DFT results

## Ga₂InAs₃ (Cc, No. 9), Sn replacing In
r2SCAN+rVV10 with HSE06 band edges results
(+/0) CTL above the VBM: 1.00 eV
(+/0) CTL below the CBM: 0.00 eV

## NdNi5Sn (P63/mmc)
r2SCAN meta-GGA results
Nd 5d contribution to N(EF) in states per eV per Nd atom: 0.30
Ni 3d contribution to N(EF) in states per eV per Ni atom: 0.67
Sn 5s contribution to N(EF) in states per eV per Sn atom: 0.059
Sn 5p contribution to N(EF) in states per eV per Sn atom: 0.38

## AuZnF₅ (P-1, No. 2), 300 K
r2SCAN meta-GGA results
lattice contribution to the thermal conductivity: 2.6 W/(m K)
κL (isotopically pure): 2.6 W/(m K)
κph with boundary scattering for 100 nm grains: 2.2 W/(m K)
phonon thermal diffusivity Dph: 1.0 mm²/s
volumetric heat capacity at constant volume: 2.52 MJ/(m³ K)
Cv-weighted anharmonic phonon linewidth as % of frequency: 5.8

## NiGa in contact with AlGaAs₂(001)
r2SCAN meta-GGA results
interface energy: 1.01 J m⁻²

## Sn4BiSb5 (I4/mmm)
r2SCAN+rVV10 results
hyperbolic spectral bandwidth Δ(ħω): 0.00 eV
average interband contribution to Im(ε) in the 800–2500 nm range: 62

## Sr₂SeBr₂ (P-3m1, No. 164)
DD-RSH-CAM with spin-orbit coupling results
calculated energy band gap: 5.41 eV

## NiCeP (P6₃/mmc, No. 194)
r2SCAN meta-GGA results
absorption cross section per particle volume (C_abs/V) for a small sphere immersed in water, 400 to 700 nm: 17 μm²/μm³
absorption cross section per particle volume (C_abs/V) for a small sphere immersed in water, 700 to 1350 nm: 4.3 μm²/μm³

## Zn₅Ni₄ (I4/mmm, No. 139)
r2SCAN meta-GGA results
ΔHf: -0.16 eV/atom

## monoclinic ZrO₂, F replacing O neighboring Ca replacing Zr
r2SCAN meta-GGA results
remark: the host may rearrange around Ca_Zr–F_O(+1); the host may rearrange around Ca_Zr(0)
complex binding energy ((Ca_Zr-F_O)• from Ca_Zr× + F_O•, > 0 is attractive): 0.58 eV

## Sc2Ti2GeSi (P4mm)
r2SCAN meta-GGA results
titanium electric field gradient (Vzz): -0.61 ×10²¹ V/m²
asymmetry parameter of the electric field gradient at Ti: 0.70
unsigned quadrupole coupling constant (QCC) of Ti: 3.65 MHz
highest-frequency Ti NQR line: 0.742 MHz
germanium electric field gradient (Vzz): -0.14 ×10²¹ V/m²
asymmetry parameter of the electric field gradient at Ge: 0.00

## CaTe₂O₅ (P2₁/c, No. 14), Sb replacing Te, Wyck. 4e, frac. coords 0.35 0.14 0.49, defect's lowest-energy growth limit
r2SCAN with HSE06 band edges results
formation energy (charge +1, Fermi level at VBM): 0.10 eV
formation energy (charge 0, Fermi level at VBM): 1.51 eV
formation energy (charge -1, Fermi level at VBM): 3.22 eV

## Sn₂NbTi₅ (I4/mmm, No. 139)
r2SCAN meta-GGA results
average Ti Bader charge: 0.72 e
average Nb Bader charge: -0.44 e
average Sn Bader charge: -1.57 e

## GaAg₂TeSe₄ (P1, No. 1)
r2SCAN+rVV10 results
average Bader volume of Ag: 21.4 Å^3
average Bader volume of Ga: 14.4 Å^3
average Bader volume of Te: 28.9 Å^3
average Bader volume of Se: 29.9 Å^3

## Cu₂AgTlF₈ (I422, No. 97)
r2SCAN meta-GGA results
shortest Cu–F bond length: 1.89 Å
shortest Tl–F bond length: 2.28 Å
shortest Ag–F bond length: 2.48 Å

## GaAgSc₃ (Cmcm, No. 63)
r2SCAN meta-GGA results
elastic modulus c44: 57.5 GPa
elastic modulus c55: 28.8 GPa
elastic modulus c66: 57.2 GPa

## NiMo₃ (Cmmm, No. 65)
r2SCAN meta-GGA results
nickel electric field gradient (Vzz): -0.45 ×10²¹ V/m²
asymmetry parameter of the electric field gradient at Ni: 0.86
unsigned quadrupole coupling constant (QCC) of Ni: 1.78 MHz
highest-frequency Ni NQR line: 0.993 MHz

## Cd2ZnSe3 (Imm2), Zn vacancy
r2SCAN+rVV10 with HSE06 band edges results
ZPL energy for electron capture by the -1 charge state: 0.84 eV
Franck–Condon relaxation energy on electron trapping by the -1 charge state: 0.46 eV
average phonon energy ⟨ħω⟩ for electron trapping at a defect of charge -1: 14 meV
lower bound to the Huang-Rhys S factor for electron capture at a centre in charge state -1: 33.3
configuration-coordinate crossing-point barrier for electron capture by the -1 charge state: 0.08 eV
vertical emission energy for radiative electron capture by the -1 state: 0.37 eV

## Cd₄TeSe₂S (I-42m, No. 121)
r2SCAN + SOC results
remark: The undoped crystal's own electrons and holes change the coefficient by 10 μV/K or more up to 10¹⁸ per cm³ at 900 K, and the second set's often at heavier doping and lower temperature too. Those values hang on the gap, and on giving electrons and holes the same relaxation time. r2SCAN usually makes a gap too narrow. HSE06 gives these bands a gap of 1.43 eV
Seebeck coefficient at zero doping and T = 600 K: -656 uV/K
Seebeck coefficient at zero doping and T = 900 K: -438 uV/K

## ScTe₂ (Immm, No. 71), +0.5% [010] uniaxial strain
r2SCAN meta-GGA results
mean atomic volume: 27.6 Å^3/atom

## Lu₄Ba₃O₉ (R3, No. 146), Zr replacing Lu, position 3a, x/a = 0, y/b = 0, z/c = 0.3
HSE06 hybrid DFT results
remark: further charges may be stable
FWHM at 300 K of the luminescence from hole capture by a centre of charge 0: 0.51 eV

## 2H-AuAlO2 (P63/mmc), (10-10) surface, ending in AuO2 over 2 Al, from the bulk band edges
HSE06 hybrid DFT results
surface IP: 5.52 eV

## C₂₈H₃₀N₄NiO₈ (P-1, No. 2)
r2SCAN+rVV10 results
calculated Eg^dir: 2.18 eV

## AlYGeO₅ (Pbam, No. 55)
r2SCAN shifted to the HSE06 gap results
photon energy hν at the 1 per micron onset of direct absorption: 5.99 eV
calculated blueshift of the absorption onset from the bandgap: 0.04 eV
photon energy hν at the 10 per micron onset of direct absorption: 6.74 eV
direct contribution to the absorption coefficient at 589 nm: 0.00 per μm
photovoltaic efficiency limit of a 0.5 μm film from direct optical transitions: 0.0 %

## CuNaFr₂F₆ (Fm-3m, No. 225)
r2SCAN meta-GGA results
net magnetization: 0.00 μB/atom